Compound & Space group & Case & Theory & Remark & Result \\
\hline
Mg$_3$CdTe$_4$ & P-43m & n-type carriers & HSE06+SOC & - & (PF/τ)_max (300 K) 1.8 ×10¹⁰ W/(m K² s); (PF/τ)_max (600 K) 6.6 ×10¹⁰ W/(m K² s); (PF/τ)_max (900 K) 15 ×10¹⁰ W/(m K² s) \\
Ag$_2$HgSiS$_4$ & I-42m & S-on-Hg antisite & r2SCAN with HSE06 band edges & further charges may be stable & ZPL (h⁺ capture at q = -2) 1.16 eV; Franck-Condon shift d$_{FC}$ for capture of a hole by a center of charge -2 0.22 eV; mean energy of the phonons coupled to hole capture by a centre of charge -2 37 meV; Huang–Rhys factor S (lower bound, hole capture, q = -2) 5.9; classical barrier ΔE$_b$ for non-radiative hole capture in the -2 charge state 1.01 eV; peak emission energy E$_{em}$ for hole capture at charge -2 (if radiative) 0.94 eV \\
Cs$_3$CeNp$_3$S$_8$ & R-3m & - & r2SCAN+rVV10 & - & Ce local moment 0.80 μB; Np local moment 3.48 μB \\
Ce$_9$YO$_{20}$ & P-1 & - & r²SCAN & - & O 2p orbital occupancy per atom 4.6; occupied O 2p band centre relative to E$_F$ -1.50 eV \\
Ba$_3$Au$_2$ & P-3m1 & - & r²SCAN & - & N_5d(E$_F$) of Ba in states/(eV·Ba atom) 0.74; N_5d(E$_F$) of Au in states/(eV·Au atom) 0.030 \\
Li$_4$ReO$_5$ & P-1 & - & r2SCAN shifted to the HSE06 gap & - & long-wavelength refractive index 2.17; ion-clamped dielectric constant 4.70; refractive index at 589 nm 2.25; optical anisotropy Δn in the long-wavelength limit 0.178; birefringence at 589 nm 0.655; direct absorption edge (α = 1 μm⁻¹) 1.81 eV \\
MoFe$_3$Co & Cm & - & EAM (force field) & - & bulk elastic modulus 183 GPa \\
InGaHfF6 & C2 & - & r²SCAN & has imaginary modes & ion-clamped dielectric constant 2.75; index of refraction (n) 1.66; birefringence δ 0.074; optical reflectivity at photon energies below E$_g$ 0.061; α$_{el}$ 15.7 Å³ per formula unit; highest infrared-active longitudinal optical mode frequency 586 cm-1 \\
Ca$_2$HfTiO$_6$ & P2$_1$/c & at 600 K & r²SCAN & - & a-axis lattice thermal conductivity of a single 100 nm grain 2.2 W m⁻¹ K⁻¹; intragrain lattice thermal conductivity along b for a grain size of 100 nm 2.1 W m⁻¹ K⁻¹; c-axis lattice thermal conductivity of a single 100 nm grain 2.1 W m⁻¹ K⁻¹ \\
CaMg$_3$SiN$_4$ & I4$_1$/a & O substituting for N, site 16f at 0.09 0.42 0.18, in the growth that favours it most & r2SCAN with HSE06 band edges & - & energy of formation for net charge +1 with the electron chemical potential at the VBM -1.59 eV; energy of formation for net charge 0 with the electron chemical potential at the VBM 1.78 eV; energy of formation for net charge -1 with the electron chemical potential at the VBM 5.40 eV \\
BaCa$_5$Te$_6$ & C2/m & Mn substituting for Ca, site 2d at 0 0.5 0.5 & r2SCAN+rVV10 with HSE06 band edges & - & (+1/0) defect level above the top of the valence band 0.07 eV; (+1/0) defect level below the bottom of the conduction band 2.19 eV \\
Mg$_2$GaPN$_4$ & Pmn2$_1$ & neutral N vacancy, site 4b at 0.22 0.81 0.09, N-rich & r²SCAN & - & formation energy without structural relaxation 4.18 eV; net moment change 1 μB \\
ZnSiAs$_2$ & P-4m2 & - & G₀W₀@r2SCAN, with spin-orbit coupling where it matters, at 300 K & - & m*$_{DOS}$ (holes, G0W0) 0.28 mₑ \\
SrCa$_3$S$_4$ & Cmmm & - & GGA-PBEsol & - & hole conductivity effective mass (directional harmonic mean) 0.477 mₑ; Hill-averaged shear modulus G$_H$ 39.66 GPa; E$_{Hill}$ 97.28 GPa; VRH Poisson's ratio 0.227; speed of sound (longitudinal, polycrystalline) 6.133 km/s \\
MnPd4Au2 & P1 & - & r²SCAN & - & mean net atomic charge of Mn from Bader analysis 1.03 e; mean net atomic charge of Pd from Bader analysis -0.13 e; mean net atomic charge of Au from Bader analysis -0.26 e \\
HfPtAg & P4/nmm & - & r²SCAN & - & mean interband ε″ (800–2500 nm) 11 \\